[r2SCAN] LiAgHfCl6 (P-31c): cell volume = 423.5 Å³, number of atoms in the cell = 18
[MS-B86bl] AuCd5 (P-62m): cell volume V = 120.7 Å³, number of formula units Z = 1
[rev-vdW-DF2] Zr2SiPTe2 (#115): cell volume = 137.3 Å³, number of formula units Z = 1
[AM05] boron nitride (BN) (#194): unit cell volume (4 atoms) = 21.31 Å³
[r²SCAN+rVV10] NbHfSe3Te (#156): unit-cell volume (6 atoms) = 148.9 Å³, volume per atom = 24.82 Å³
[rSCAN] NaCl-type niobium carbide: conventional cell volume = 91.13 Å³, number of atoms in the cell = 8, volume per atom = 11.39 Å³
[LAK] AgBr3 (#166): unit cell volume (hexagonal axes) = 395.1 Å³, number of formula units Z = 3, volume per atom = 32.92 Å³
[optB88-vdW] Ta2Tl4S11 (#2): cell volume = 892.2 Å³, number of formula units Z = 2, volume per atom = 26.24 Å³
[r²SCAN+rVV10] C8H7NdO9 (#2): volume of the conventional unit cell = 474.5 Å³, number of formula units Z = 2
[r2SCAN] M'-type lutetium tantalate: unit cell volume = 142.7 Å³, number of formula units Z = 2, volume per atom = 11.89 Å³
[PBEsol] AlTi3Ni4 (#229): volume of the conventional unit cell (16 atoms) = 205.3 Å³
[r²SCAN+U] AuFeCs2F6 (#225): cell volume = 706.0 Å³, number of formula units Z = 4
[r²SCAN+SOC] AlGa3P2Sb2 (#156): unit cell volume = 195.4 Å³, number of formula units Z = 1
[r²SCAN+U+rVV10] V3K5Cl12 (#189): conventional cell volume (Z = 1) = 507.8 Å³
[PBEsol] Al2Ru3Mo (#123): unit cell volume (6 atoms) = 81.61 Å³
[r²SCAN+rVV10] half-Heusler IrTiSb: cell volume V = 229.2 Å³, number of formula units Z = 4
[r²SCAN+rVV10] ThGeTe (P4/nmm): cell volume V = 163.3 Å³, number of formula units Z = 2
[r²SCAN+rVV10] lambda-tantalum pentoxide (#55): unit cell volume = 171.1 Å³, number of formula units Z = 2
[r2SCAN] SnRh9Ti2 (#123): unit-cell volume (12 atoms) = 172.1 Å³
[MACE-MPA-0 (machine-learned potential)] SnPb2MgSe4 (#12): volume of the conventional unit cell = 436.8 Å³, number of atoms in the cell = 16, volume per atom = 27.30 Å³
[SevenNet-0 (machine-learned potential)] tetragonal WSi2 (I4/mmm): volume of the unit cell (Z = 2) = 82.25 Å³
[HSE06] WNb2HfSi2 (#42): conventional cell volume = 388.3 Å³, number of atoms in the cell = 24, volume per atom = 16.18 Å³
[r²SCAN+rVV10] Mn2BeCs2Se4 (#132): unit cell volume = 501.8 Å³, number of formula units Z = 2
[OFR2] Cu7Au (#225): unit-cell volume = 389.4 Å³, number of atoms in the cell = 32, volume per atom = 12.17 Å³
[r2SCAN] PtPd6Li (#225): unit-cell volume (32 atoms) = 468.2 Å³, volume per atom = 14.63 Å³
[r²SCAN+rVV10] Ta3Ge (I-4): unit cell volume (Z = 8) = 548.5 Å³
[SevenNet-l3i5 (machine-learned potential)] Sn2Cu3Co3 (#38): unit cell volume = 217.0 Å³, number of atoms in the cell = 16
[r2SCAN] UAl2 (Fd-3m) (remark: doubtful): volume of the conventional unit cell (24 atoms) = 458.5 Å³
[HSE06] Ta2Nb5TiC6 (#38): unit-cell volume = 341.7 Å³, number of atoms in the cell = 28
[rMS-RPBEl] ScGe2NbO8 (#82): volume of the conventional unit cell (24 atoms) = 246.8 Å³
[r²SCAN+D4] B2NP (Pmn21): unit cell volume = 68.67 Å³, number of formula units Z = 2
[r²SCAN+D3(BJ)] Cs2NaKSe2 (#99): unit cell volume = 234.5 Å³, number of formula units Z = 1, volume per atom = 39.08 Å³